1. Ta2Se (space group P4/nmm, no. 129): rev-vdW-DF2 net magnetisation per formula unit 0.00 μB
2. Hf5Sn3 (space group P63/mcm, no. 193): r2SCAN meta-GGA net magnetisation per formula unit 0.00 μB
3. SrAuMnAs2 (space group I-4m2, no. 119): DFT (PBEsol) (remark: another spin order may be lower) net magnetisation per formula unit 4.01 μB
4. Ba2NiTeO6 (space group C2/m, no. 12): r²SCAN+U net magnetisation per formula unit 0.00 μB
5. Mn3F10 (space group Cmmm, no. 65): r²SCAN+U (remark: the magnetic order is undecided) net magnetisation per formula unit 11.00 μB
6. Sn3Ge (space group P-4m2, no. 115): r2SCAN meta-GGA net magnetisation per formula unit 0.00 μB
7. BiFeO3 (space group C2/m): revPBE (remark: not the ground state) net magnetisation per formula unit 3.58 μB
8. Rb2VF5 (space group Cmcm, no. 63): r2SCAN meta-GGA (remark: another spin order may be lower) net magnetisation per formula unit 2.0 μB